Within PBEsol, MgPt5As (P4/mmm) is found to have a density of states N(E) averaged over approximately EF ± 0.2 eV of 0.430 states/eV per atom.

Within LDA, MoPd4 (I4/m) (+2% (001) biaxial strain) is found to have a density of states N(E) averaged over approximately EF ± 0.2 eV of 0.777 states/eV per atom, an E(ε) − E(0) of 9.210 meV per atom and a ⟨σ∥⟩ (tension positive) of 4.990 GPa.

Within r²SCAN+rVV10, Mo3S2Se2Te2 (P3m1) is found to have a density of states N(E) averaged over approximately EF ± 0.2 eV of 0.367 states/eV per atom.

Nd3FeSn (Pm-3m) was studied in MVS (remark: doubtful), where its density of states N(E) averaged over approximately EF ± 0.2 eV equals 0.865 states/eV per atom, its electron spin polarization in an energy window around EF equals 65.49 % and its largest atomic spin magnetic moment equals 3.216 μ_B.

a (110)-oriented Fe3Co3Ni surface (I4mm) (8.7 Å thin film) was studied in PBEsol, where its density of states N(E) averaged over approximately EF ± 0.2 eV equals 1.143 states/eV per atom, its electron spin polarization in an energy window around EF equals -54.28 % and its largest atomic spin magnetic moment equals 2.900 μ_B.

AuSnSb (P3m1) (at 1.5 gigapascals) was studied in LDA, where its density of states N(E) averaged over approximately EF ± 0.2 eV equals 0.418 states/eV per atom and its mean Fermi speed equals 11.60 10⁵ m/s.

Within PBEsol+SOC, Pd5Mn2Sb (I4/mmm) (remark: not the ground state) is found to have a density of states N(E) averaged over approximately EF ± 0.2 eV of 0.516 states/eV per atom, a largest atomic spin magnetic moment of 3.748 μ_B and a maximum on-site orbital magnetic moment (absolute value) of 0.016 μ_B.

Within PBEsol, ordered Mo1.5W1.5Si (R32) (+2% (0001) biaxial strain) is found to have a density of states N(E) averaged over approximately EF ± 0.2 eV of 0.470 states/eV per atom, an E(ε) − E(0) of 16.09 meV per atom and a ⟨σ∥⟩ (tension positive) of 8.669 GPa.

Within LDA (VWN), TiCoCuZn (F-43m) is found to have a density of states N(E) averaged over approximately EF ± 0.2 eV of 0.944 states/eV per atom, a mean Fermi speed of 2.769 10⁵ m/s and a largest atomic spin magnetic moment of 0.000 μ_B.

a (100)-oriented ZrCoSi3 surface (Cmmm) (3.8 Å thin film) was studied in PBEsol, where its density of states N(E) averaged over approximately EF ± 0.2 eV equals 0.774 states/eV per atom, its electron spin polarization in an energy window around EF equals -17.75 % and its largest atomic spin magnetic moment equals 0.522 μ_B.

Ca2PdAu (Fm-3m) was studied in r2SCAN, where its density of states N(E) averaged over approximately EF ± 0.2 eV equals 0.462 states/eV per atom and its mean Fermi speed equals 7.037 10⁵ m/s.

Within HSEsol+SOC, La2GaSi2Ge (P-6m2) is found to have a density of states N(E) averaged over approximately EF ± 0.2 eV of 0.533 states/eV per atom.

Within r2SCAN, SrPdAu4 (F-43m) is found to have a density of states N(E) averaged over approximately EF ± 0.2 eV of 0.194 states/eV per atom.

Within SCAN, WMoSi2C4 (P3m1) is found to have a density of states N(E) averaged over approximately EF ± 0.2 eV of 0.376 states/eV per atom.

BaZnIn (C2/m) was studied in MS-PBEl, where its density of states N(E) averaged over approximately EF ± 0.2 eV equals 0.770 states/eV per atom.

VCr5RhNi (Pmm2) was studied in r2SCAN (remark: doubtful), where its density of states N(E) averaged over approximately EF ± 0.2 eV equals 0.966 states/eV per atom, its electron spin polarization in an energy window around EF equals -11.76 % and its largest atomic spin magnetic moment equals 1.634 μ_B.

CaAg6Ga2 (P4/mmm) was studied in PBEsol (remark: doubtful: the k-mesh, or the interpolation on it, may be too coarse), where its density of states N(E) averaged over approximately EF ± 0.2 eV equals 0.288 states/eV per atom.

Ti4O2PSe (P-6m2) was studied in PBEsol, where its density of states N(E) averaged over approximately EF ± 0.2 eV equals 0.645 states/eV per atom, its VRH shear modulus G equals 82.06 GPa, its aggregate Young's modulus Y (VRH) equals 213.0 GPa, its elastic stiffness constant C11 equals 251.9 GPa, its elastic stiffness constant C12 equals 110.3 GPa and its elastic stiffness constant C13 equals 144.4 GPa.

Within PBEsol+D3(BJ)-ATM, InSn (P4/mmm) (at 4 gigapascals) is found to have a density of states N(E) averaged over approximately EF ± 0.2 eV of 0.465 states/eV per atom and a mean Fermi speed of 12.70 10⁵ m/s.

ordered Ta0.8Nb0.2N (P-6m2) was studied in r²SCAN+SOC, where its density of states N(E) averaged over approximately EF ± 0.2 eV equals 0.028 states/eV per atom.

NbRuNiCu (Pmmm) was studied in r2SCAN, where its density of states N(E) averaged over approximately EF ± 0.2 eV equals 0.270 states/eV per atom, its mean Fermi speed equals 3.747 10⁵ m/s, its direction-averaged Drude plasma frequency equals 3.093 eV and its orientation-averaged ρλ product equals 27.62 10⁻¹⁶ Ω m².

TiVInC (P63mc) was studied in OFR2, where its density of states N(E) averaged over approximately EF ± 0.2 eV equals 0.614 states/eV per atom.

Within HISS, Pd2Te (P63/mmc) is found to have a density of states N(E) averaged over approximately EF ± 0.2 eV of 0.491 states/eV per atom.

Within HSE12s, MnPdP (P4/nmm) is found to have a density of states N(E) averaged over approximately EF ± 0.2 eV of 0.358 states/eV per atom, an electron spin polarization in an energy window around EF of 22.11 % and a largest atomic spin magnetic moment of 3.480 μ_B.

CuGeP2 (I-42d) (+2% (001) biaxial strain) was studied in r²SCAN+rVV10, where its density of states N(E) averaged over approximately EF ± 0.2 eV equals 0.497 states/eV per atom.

Within LDA, a (100)-oriented HfTi2Si2 surface (P4/mbm) (10.3 Å thin film) is found to have a density of states N(E) averaged over approximately EF ± 0.2 eV of 0.978 states/eV per atom.

Within r²SCAN+rVV10, CoBi2O6 (P-31m) (+0.8% uniaxial strain parallel to [0001]) is found to have a density of states N(E) averaged over approximately EF ± 0.2 eV of 0.270 states/eV per atom, an electron spin polarization in an energy window around EF of -93.79 %, a largest atomic spin magnetic moment of 2.706 μ_B, an E(ε) − E(0) of 0.247 meV per atom and a uniaxial stress (tension positive) of 0.843 GPa.

LaAu2In2 (I4/mmm) was studied in MS2, where its density of states N(E) averaged over approximately EF ± 0.2 eV equals 0.528 states/eV per atom.

Ru4IrCoSi2 (P-4m2) was studied in PBEsol, where its density of states N(E) averaged over approximately EF ± 0.2 eV equals 1.015 states/eV per atom, its electron spin polarization in an energy window around EF equals -13.09 % and its largest atomic spin magnetic moment equals 0.775 μ_B.

Within MS0, a two-dimensional (2D) nanosheet of HfTe (P4/nmm) (1L) is found to have a density of states N(E) averaged over approximately EF ± 0.2 eV of 0.750 states/eV per atom.

Within PBEsol, a (110)-oriented ZrPd2Ag surface (P4/mmm) (4.8 Å thin film) is found to have a density of states N(E) averaged over approximately EF ± 0.2 eV of 0.396 states/eV per atom.

A (0001) thin film of Rh (about 13 Å thick, with palladium in place of the outermost rhodium) was studied in PBEsol, where its density of states N(E) averaged over approximately EF ± 0.2 eV equals 1.741 states/eV per atom.